DFT results

r²SCAN+rVV10 run on Rb3Y2CrSe6 in C2/m finished: other spins edge below the valence band top = 0.05 eV, other spins edge above the conduction band bottom = 0.55 eV
r²SCAN+rVV10 run on C24H24CoN6O4 in P-1 finished: other spins edge below the valence band top = 0.60 eV, other spins edge above the conduction band bottom = 0.30 eV
DFT (r2SCAN) run on CaRuF6 in R-3 finished: other spins edge below the valence band top = 0.73 eV, other spins edge above the conduction band bottom = 1.81 eV
r²SCAN+U run on RbU(PO4)2 in P-3m1 finished: other spins edge below the valence band top = 0.09 eV, other spins edge above the conduction band bottom = 0.24 eV
r²SCAN+U+rVV10 run on C18H30Ni2O24Zn in C2 finished: other spins edge below the valence band top = 0.30 eV, other spins edge above the conduction band bottom = 0.00 eV
DFT (r2SCAN) run on K5CmMo4O16 in P2/m finished: other spins edge below the valence band top = 0.60 eV, other spins edge above the conduction band bottom = 0.08 eV
r²SCAN+U run on BaPuCl4 in C2/c finished: other spins edge below the valence band top = 3.90 eV, other spins edge above the conduction band bottom = 0.80 eV
DFT (r2SCAN) run on Li2SrPaF8 in I-4 finished: other spins edge below the valence band top = 5.37 eV, other spins edge above the conduction band bottom = 0.65 eV
r²SCAN+U run on Lu3U2O10 in C2/m finished: other spins edge below the valence band top = 1.02 eV, other spins edge above the conduction band bottom = 0.94 eV
r²SCAN+U run on In3CrF6 in R-3 finished: other spins edge below the valence band top = 0.01 eV, other spins edge above the conduction band bottom = 0.49 eV
DFT (r2SCAN) run on Np2Ti2O5S2 in I4/mmm finished: other spins edge below the valence band top = 1.67 eV, other spins edge above the conduction band bottom = 0.01 eV
r²SCAN+rVV10 run on C6H12Cl2CuN4O4 in P2_1/c finished: other spins edge below the valence band top = 0.37 eV, other spins edge above the conduction band bottom = 2.31 eV
r²SCAN+U+rVV10 run on Rb2CoBr2F2 in C2/m finished: other spins edge below the valence band top = 0.18 eV, other spins edge above the conduction band bottom = 1.10 eV